DFT results

According to r2SCAN, Sc14HfNb (#38) has an ωp of 1.81 eV, a root mean square (RMS) electron velocity on the Fermi surface of 1.70 ×10⁵ m/s, a resistivity–mean free path product (ρλ) of 28.1 ×10⁻¹⁶ Ω m², a minimum plasma frequency of 1.43 eV, a maximum plasma frequency of 2.16 eV and a figure of merit ρλ along the optimal transport axis of 21.3 ×10⁻¹⁶ Ω m². At the HSE06 level, In2GaBN4 (#38) shows a calculated E_gap of 1.36 eV. According to MACE-MPA-0 (machine-learned potential), RhPtAl2 (Cmmm) (on the lattice of RhNiAl2) has a min. optical phonon freq. at Γ (imag. as negative) of 129.9 cm-1. According to r2SCAN, Nd2Ho2Ir3 (#166) has a volume per atom of 23.2 Å³ per atom. According to r2SCAN, TiNi3Zn2 (P4/mmm) has a net magnetization of 0.09 μB per atom. According to HSE06, CdCo3V4O12 (Im-3) (remark: doubtful: the run may have ended in a false, metastable or unconverged electronic or spin state) has a maximum local spin moment of 1.006 μB. At the r2SCAN level, Bi3W2SbO12 (P1) shows an effective mass of electrons of 1.60 m₀. According to PBEsol, Pd3Hg (#139) has a min. optical phonon freq. at Γ (imag. as negative) of 122.0 cm-1. At the r2SCAN level, the Ag2GaAlO4(10-10) surface (#164) shows a surface formation energy of 0.90 J m⁻². At the r2SCAN level, Y6CSe5 (#12) shows a zz component of the C electric-field-gradient tensor in its principal axis system of 0.08 ×10²¹ V/m² and a ηQ(C) of 0.30. At the r²SCAN+U+rVV10 level, K2MoBr4F2 (#69) shows a conduction-band effective mass along b of 2.6 m₀ and a me*[100] of 4.6 m₀. According to r²SCAN+rVV10 with HSE06 band edges, Al at the Zn position (Al_{Zn}) in MgZnSn2As4 (#82) has a charge-state transition level (+/0) referenced to the VBM of 0.97 eV and a charge-state transition level (+/0) under the CBM of 0.01 eV. At the r2SCAN level, Sc2NiAl (#25) shows a zz component of the Ni electric-field-gradient tensor in its principal axis system of 2.90 ×10²¹ V/m², a ηQ(Ni) of 0.99, an absolute value of the nuclear quadrupole coupling constant of nickel of 11.4 MHz, a highest zero-field quadrupole resonance frequency of the Ni nuclei of 6.53 MHz, a zz component of the Al electric-field-gradient tensor in its principal axis system of 1.16 ×10²¹ V/m² and a ηQ(Al) of 0.25. According to r2SCAN, Nb2PdGa3 (P63/mmc) has an interband imaginary permittivity ε″ at 0.5 eV of 51, an interband imaginary permittivity ε″ at 0.75 eV of 51, an interband imaginary permittivity ε″ at 1 eV of 39, an interband imaginary permittivity ε″ at 1.25 eV of 38, an interband imaginary permittivity ε″ at 1.5 eV of 26 and an interband imaginary permittivity ε″ at 2 eV of 23. According to r2SCAN, CoNiPt6 (#123) has a reflectance at 450 nm of 71 %, a reflectance at 550 nm of 71 %, a reflectance at 633 nm of 71 % and a reflectance at 650 nm of 71 %. At the r2SCAN level, YGaV2O8 (I-4) shows a min. optical phonon freq. at Γ (imag. as negative) of -83.91 cm-1, an orientationally averaged electronic relative permittivity εr,∞ of 5.356, a zero-frequency electronic refractive index (directional average) of 2.314 and a birefringence Δn (ne − no) of -0.189. At the r2SCAN level, ScNi2Al2 (#129) shows a mean atoms-in-molecules (AIM) basin volume for Sc of 11.6 Å³, a mean atoms-in-molecules (AIM) basin volume for Ni of 23.0 Å³ and a mean atoms-in-molecules (AIM) basin volume for Al of 8.7 Å³. According to r2SCAN, NbV2Sb (#40) has a C11 of 353 GPa, a C12 of 89.5 GPa, a C13 of 89.6 GPa, a C22 of 257 GPa, a C23 of 137 GPa and a C33 of 258 GPa. At the r2SCAN level, the (20-1) surface of Cu2Te3 (C2/m) shows a surface formation energy of 0.18 J m⁻². At the HSE06 level, Ba2AcUO6 (#14) shows a calculated E_gap of 3.89 eV. At the r2SCAN level, TiMnC (#189) shows a net magnetization of 0.00 μB per atom. At the HSE06 + SOC level, holes in the valence band of MoZn7 (#225) shows a maximum S²σ/τ at 300 K of 0.14 ×10¹⁰ W/(m K² s), a maximum S²σ/τ at 600 K of 0.51 ×10¹⁰ W/(m K² s) and a maximum S²σ/τ at 900 K of 0.89 ×10¹⁰ W/(m K² s). At the r²SCAN+U shifted to the HSE06 gap level, Li4MnPtO6 (#5) shows a direct absorption edge (α = 1 μm⁻¹) of 3.35 eV, a calculated absorption onset energy minus bandgap of 0.24 eV, a direct absorption edge (α = 10 μm⁻¹) of 3.64 eV, a direct absorption coefficient at 589 nm of 0.00 per μm and a η_max of an ideal 0.5 μm thick solar cell (direct transitions only) of 1.9 %. According to r2SCAN, Au7Ga3Sn (#12) has a reflectance at 450 nm of 68 %, a reflectance at 550 nm of 68 %, a reflectance at 633 nm of 68 % and a reflectance at 650 nm of 68 %.